Task: estimate the DFT (r2SCAN) result for Fe4PtPd3 (C2/m) (remark: another spin order may be lower).
Answer: magnetic moment per formula unit 13.83 μB

Q: What does DFT (r2SCAN) give for TlBiO4 (Pmc21)?
A: The magnetic moment per formula unit is 0.00 μB.

Task: estimate the LDA (VWN) result for Mo3VS8 (P-6m2).
Answer: magnetic moment per formula unit 0.00 μB

Q: What does DFT (r2SCAN) give for Cs8TeSe3 (Pm)?
A: The magnetic moment per formula unit is 0.00 μB.

Q: What does GAM give for CoPd2InSb (P-6m2) (remark: doubtful; another spin order may be lower)?
A: The magnetic moment per formula unit is 0.81 μB.

Q: What does DFT (r2SCAN) give for Na4VFe3O8 (C2/m) (remark: another spin order may be lower)?
A: The magnetic moment per formula unit is 13.01 μB.

Q: What does r²SCAN+rVV10 give for LaNd6BiO12 (R-3) (remark: 4f moments left out)?
A: The magnetic moment per formula unit is 0.00 μB.

Q: What does r²SCAN+D4 give for NbMoSe (P4/nmm)?
A: The magnetic moment per formula unit is 0.00 μB.

Q: What does DFT (r2SCAN) give for RaPdH2 (P3121)?
A: The magnetic moment per formula unit is 0.00 μB.

Q: What does DFT (PBEsol) give for SrLaCoO4 (Cmcm) (remark: other calculations of this phase find no net moment)?
A: The magnetic moment per formula unit is 1.18 μB.

Q: What does HSE12s give for Fe4Pt3Co (P-1) (remark: another spin order may be lower)?
A: The magnetic moment per formula unit is 16.13 μB.

Q: What does r²SCANh give for MgZn2Be2Se5 (P1)?
A: The magnetic moment per formula unit is 0.00 μB.

Task: estimate the DFT (r2SCAN) result for CaCo2As2 (I4/mmm).
Answer: magnetic moment per formula unit 1.65 μB

Task: estimate the DFT (r2SCAN) result for ZrGa3 (Pm-3m).
Answer: magnetic moment per formula unit 0.00 μB

Q: What does DFT (PBEsol) give for Li6Ag2Sn (R-3m)?
A: The magnetic moment per formula unit is 0.00 μB.

Task: estimate the DFT (r2SCAN) result for Sc4CoAs (P4/mcc).
Answer: magnetic moment per formula unit 0.00 μB

Task: estimate the r²SCAN+rVV10 result for MoOS (R3m).
Answer: magnetic moment per formula unit 0.00 μB

Task: estimate the r²SCAN+U result for monoclinic TiO (C2/m).
Answer: magnetic moment per formula unit 0.00 μB

Task: estimate the r²SCAN+rVV10 result for Cs2BaSrI6 (P21/c).
Answer: magnetic moment per formula unit 0.00 μB

Q: What does DFT (r2SCAN) give for Ni4Ir (I4/mmm)?
A: The magnetic moment per formula unit is 3.57 μB.

Task: estimate the hybrid DFT (HSE06) result for SmMn2Ge2 (I4/mmm) (remark: other calculations of this phase find no net moment).
Answer: magnetic moment per formula unit 13.77 μB

Task: estimate the r²SCAN+U result for MnFeTi2O6 (P1).
Answer: magnetic moment per formula unit 0.00 μB

Task: estimate the DFT (r2SCAN) result for Pa2SnO2 (I4/mmm).
Answer: magnetic moment per formula unit 2.0 μB

Task: estimate the r²SCAN+rVV10 result for CsSnIBr2 (Pmc21).
Answer: magnetic moment per formula unit 0.00 μB